tetragonal Cu2CaO4 (space group I41/a) by r2SCAN meta-GGA -> conduction-band Fröhlich electron–phonon coupling constant 1.11, electron polaron binding energy 55 meV, electron polaron mass 3.4 m₀, Fröhlich coupling constant α for holes 1.60, hole polaron stabilization energy 80 meV, polaronic hole mass 7.8 m₀
MgZnSe2 (space group Pmn21), at 300 K by r2SCAN+rVV10 -> cutoff frequency for 50% of the phonon heat transport 43 cm⁻¹, cutoff frequency for 90% of the phonon heat transport 93 cm⁻¹
monoclinic SnAg2F7 (space group C2/c) by r2SCAN meta-GGA -> one-dimensional rms displacement of Ag atoms at 0 K 0.044 Å, one-dimensional rms displacement of Sn atoms at 0 K 0.035 Å, one-dimensional rms displacement of F atoms at 0 K 0.069 Å
trigonal ordered Hf1.5Zr0.5InC (space group P3m1) by DFT (PBEsol) -> volume 17.4 Å^3/atom
cubic Sc2C3O9 (space group I213), p-type transport by r2SCAN + SOC (remark: The holes are so heavy that they may hop rather than move in bands, which the calculation assumes) -> Seebeck coefficient (1e+18 cm⁻³ doping, 600 K) 853 uV/K, Seebeck coefficient (1e+19 cm⁻³ doping, 600 K) 655 uV/K, Seebeck coefficient (1e+20 cm⁻³ doping, 600 K) 456 uV/K, Seebeck coefficient (1e+21 cm⁻³ doping, 600 K) 255 uV/K
FePd2 (space group Pnma) by DFT (PBEsol) -> magnetic moment per atom 1.26 μ_B/atom
tetragonal Ni2ZrCa (space group P4/mmm) by r2SCAN meta-GGA -> DOS(EF) 0.63 per eV per atom
tetragonal In4Pd5Zr (space group P4/mmm) by PET-OMat-S (machine-learned potential) (remark: without LO-TO splitting) -> highest phonon wavenumber at q = 0 (without LO–TO splitting) 179 cm⁻¹
monoclinic C4H6K2MoO11 (space group P21) by HSE06 hybrid DFT -> computed smallest direct gap 4.53 eV, computed energy gap including spin-orbit interaction 4.51 eV
KLiPuO3 (space group P21/m) by r2SCAN meta-GGA -> electron effective mass along the b axis 5.5 m₀
orthorhombic Al2InNAs2 (space group Imm2) by DFT (PBEsol) -> lowest optical phonon frequency at Γ (imaginary shown as negative) 92.71 cm⁻¹
NaTlMn2I8 (space group P-3) by r2SCAN+U+rVV10 -> Tl 6s partial density of states at the Fermi level per eV per Tl atom 0.006, Tl 6p partial density of states at the Fermi level per eV per Tl atom 0.022, Mn 3d partial density of states at the Fermi level per eV per Mn atom 0.17, I 5p partial density of states at the Fermi level per eV per I atom 0.60
CaxPb1−xZrO3 (x = 0.5)/PbHfO3 heterostructure, (001) orientation, at the in-plane lattice constant of Ca0.5Pb0.5ZrO3 by a dielectric-dependent hybrid + SOC (remark: this method failed a lab check: barrier for electrons) -> conduction band step from the first layer to the second layer -1.015 eV
rhombohedral HfHg3O2F6 (space group R-3m) by r2SCAN+rVV10 shifted to the HSE06 gap -> long-wavelength limit of the optical refractive index n∞ 1.84, optical dielectric constant 3.37, optical constant n at 589 nm 1.88, optical birefringence (λ → ∞) 0.210, refractive-index anisotropy at 589 nm 0.234, direct absorption edge (α = 1 μm⁻¹) 3.72 eV
Ti6CSb2 (space group P-62m), Si substituting for C, 1 in 6 by r2SCAN meta-GGA -> substitution energy -1.16 eV
rhombohedral SnCu2Sb (space group R-3m), fixed Au2SnSb cell by DFT (PBEsol) -> resistivity–mean free path product in the basal plane 8.290 10⁻¹⁶ Ω m², ρλ figure of merit for c-axis transport 13.08 10⁻¹⁶ Ω m²
rhombohedral Al2AgMgY4 (space group R-3m) by r2SCAN meta-GGA (remark: metallic, and in good metals electrons carry most of the heat) -> B/G ratio 1.67, longitudinal speed of sound 4.98 km/s, shear wave velocity 2.88 km/s, Debye velocity 3.19 km/s, Debye temperature θD 327 K, κph,min 0.71 W/(m·K)
orthorhombic PtAs2 (space group Pnnm) by r2SCAN meta-GGA -> As-site Vzz 8.05 ×10²¹ V/m², quadrupole asymmetry parameter for arsenic 0.41, magnitude of the As quadrupole coupling constant 60.5 MHz, highest zero-field quadrupole resonance frequency of the As nuclei 31.1 MHz
Sr6ZrO8 (space group Fm-3m) by SevenNet-0 (machine-learned potential) -> E_form -2.92 eV atom⁻¹
trigonal Sb2Te(0001) grown on trigonal Ge2Sb2Te5(0001) by r2SCAN+rVV10 -> d_min (film–substrate) 3.57 Å, dipole potential step across the interface -0.12 eV
monoclinic C5H3AgN6 (space group P21/c) by r2SCAN+rVV10 -> E_form 0.19 eV atom⁻¹
Ba2Au3In2 (space group C2/m) by r2SCAN meta-GGA -> E_form -0.64 eV atom⁻¹
tetragonal PdY2 (space group I4/mmm) by r2SCAN meta-GGA -> DOS(EF) 0.65 per eV per atom
triclinic C13H6F4I2N2S (space group P-1) by r2SCAN+rVV10 -> E_form -0.24 eV atom⁻¹
NbFe2Ni (space group P4/mmm) by r2SCAN + SOC -> Nb orbital magnetic moment (spin quantization axis along a) -0.015 Bohr magnetons, Ni orbital magnetic moment (spin quantization axis along a) 0.005 Bohr magnetons
fluorite-type BaF2 by r2SCAN meta-GGA -> average linear thermal expansion coefficient at room temperature 18.0 ppm/°C, average linear CTE (300–1000 K) 18.9 ppm/°C, fully quasi-harmonic thermal expansion coefficient at room temperature 19.9 ppm/°C, Grüneisen parameter γ at room temperature 1.65, thermal pressure coefficient at room temperature 3.2 MPa/K, zero-point volume expansion 0.78 % of volume; vs measured: Grüneisen parameter 1.797 (fluorite, 298 K)
RuCd8Ge7P16 (space group I-4) by r2SCANh -> volume 22.2 Å^3/atom
orthorhombic RuHgCu2Se4 (space group Pca21) by r2SCAN+rVV10 -> E_form -0.27 eV atom⁻¹
CH/MoSTe vdW heterojunction by HSE06 with r2SCAN's spin-orbit shift -> computed Eg(bottom layer) 1.49 eV, computed Eg(top layer) 4.32 eV
monoclinic PbCaSr2Te4 (space group P2/m), +1% uniaxial strain parallel to [001] by HSE06 hybrid DFT -> volume 35.8 Å^3/atom
orthorhombic MnCoLiO4 (space group Imma) by r2SCAN+U -> magnitude of the Co quadrupole coupling constant 19.6 MHz, highest zero-field quadrupole resonance frequency of the Co nuclei 4.19 MHz, Mn-site Vzz -3.18 ×10²¹ V/m², quadrupole asymmetry parameter for manganese 0.45, magnitude of the Mn quadrupole coupling constant 25.4 MHz, highest zero-field quadrupole resonance frequency of the Mn nuclei 7.34 MHz
cubic Zn20Co2Zr (space group Fd-3m) by r2SCAN meta-GGA -> Zr 4d partial density of states at the Fermi level per eV per Zr atom 0.78, Co 3d partial density of states at the Fermi level per eV per Co atom 0.90, Zn 3d partial density of states at the Fermi level per eV per Zn atom 0.006